{"compound": "Mo2Ru4RhAl", "space_group": "R-3m", "method": "DFT-HSE06", "unit cell volume (hexagonal axes, 24 atoms) [Å³]": 334.5}
{"compound": "LiAlSi", "space_group": "F-43m", "method": "AM05", "cell volume V [Å³]": 207.5, "number of atoms in the cell": 12}
{"compound": "tetragonal La₈Sn₅S", "space_group": "#82", "method": "DFT-r2SCAN", "unit-cell volume (28 atoms) [Å³]": 914.5, "volume per atom [Å³]": 32.66}
{"compound": "Cd5Zn2S6Se", "space_group": "R3m", "method": "Stillinger-Weber (force field)", "conventional cell volume (hexagonal axes) [Å³]": 996.8, "number of formula units Z": 3}
{"compound": "Sr2TaN3", "space_group": "C2/c", "method": "r2SCAN+rVV10", "unit cell volume (Z = 8) [Å³]": 842.9, "volume per atom [Å³]": 17.56}
{"compound": "rutile MoO2", "space_group": "P42/mnm", "method": "DFT-PBEsol", "unit cell volume [Å³]": 67.50, "number of atoms in the cell": 6}
{"compound": "orthorhombic W₃ZrSe₈", "space_group": "#25", "method": "GFN1-xTB (tight binding)", "volume of the conventional unit cell (Z = 1) [Å³]": 239.7}
{"compound": "monoclinic ZrTaC", "space_group": "#12", "method": "r2SCAN+SOC", "unit cell volume [Å³]": 184.3, "number of atoms in the cell": 12}
{"compound": "monoclinic HfO₂", "method": "PBE+D3", "unit-cell volume [Å³]": 139.6, "number of atoms in the cell": 12}
{"compound": "In3GaAs3P", "space_group": "Amm2", "method": "MACE-MPA-0 (machine-learned potential)", "conventional cell volume (16 atoms) [Å³]": 439.2}
{"compound": "cubic Ti", "space_group": "#225", "method": "DFT (LDA)", "unit cell volume (4 atoms) [Å³]": 64.02, "volume per atom [Å³]": 16.01}
{"compound": "tetragonal Ba₂STe", "space_group": "#123", "method": "DFT-PBEsol", "unit cell volume [Å³]": 149.2, "number of atoms in the cell": 4, "volume per atom [Å³]": 37.30}
{"compound": "orthorhombic Ce₂Cu₂O₂TeS", "space_group": "#74", "method": "DFT-r2SCAN", "unit cell volume (32 atoms) [Å³]": 582.4}
{"compound": "Sn3Ge3Si2", "space_group": "Pmm2", "method": "PET-OMat-S (machine-learned potential)", "unit cell volume [Å³]": 219.4, "number of atoms in the cell": 8}
{"compound": "monoclinic MgZnSi₂O₆", "space_group": "#15", "method": "SevenNet-l3i5 (machine-learned potential)", "cell volume V (40 atoms) [Å³]": 456.6}
{"compound": "tetragonal CsNaSe", "space_group": "#129", "method": "MACE-MPA-0 (machine-learned potential)", "unit-cell volume (6 atoms) [Å³]": 206.4}
{"compound": "orthorhombic Be₂ZnF₆", "space_group": "#21", "method": "DFT-r2SCAN", "unit cell volume [Å³]": 267.3, "number of formula units Z": 2}
{"compound": "orthorhombic Er₁₁Ga₂Si₁₀", "space_group": "#71", "method": "r2SCAN+rVV10", "unit cell volume (Z = 2) [Å³]": 948.1, "volume per atom [Å³]": 20.61}
{"compound": "trigonal TiSi₂C₃", "space_group": "#156", "method": "DFT-HSE06", "unit-cell volume (Z = 1) [Å³]": 66.96, "volume per atom [Å³]": 11.16}
{"compound": "tetragonal CsKS", "space_group": "#129", "method": "r2SCAN+D3(BJ)", "cell volume [Å³]": 210.5, "number of atoms in the cell": 6, "volume per atom [Å³]": 35.08}
{"compound": "cubic AuIn₅S₈", "space_group": "#216", "method": "DFT-r2SCAN", "unit cell volume (56 atoms) [Å³]": 1280, "volume per atom [Å³]": 22.85}
{"compound": "tetragonal BaGa₃Si", "space_group": "#107", "method": "DFT (LDA)", "volume of the conventional unit cell (10 atoms) [Å³]": 209.3, "volume per atom [Å³]": 20.93}
{"compound": "SrPdMnSiGe", "space_group": "C2", "method": "HISS", "remark": "doubtful", "unit cell volume (10 atoms) [Å³]": 196.9}
{"compound": "hexagonal HfZr", "space_group": "#187", "method": "DFT-r2SCAN", "volume of the conventional unit cell [Å³]": 45.73, "number of formula units Z": 1, "volume per atom [Å³]": 22.86}